First-principles data

crystal, symmetry, theory, polarization-averaged intraband plasma energy [eV], intraband plasma energy for polarisation parallel to the basal plane [eV], Drude ħω_p (c-axis component) [eV], direction-averaged ρλ [10⁻¹⁶ Ω m²], in-plane ρλ product [10⁻¹⁶ Ω m²], ρλ along the c-axis [10⁻¹⁶ Ω m²]
Ba1 Cu4 La1, P6/mmm, DFT (r2SCAN), 4.012, 4.577, 2.526, 16.44, 13.43, 29.85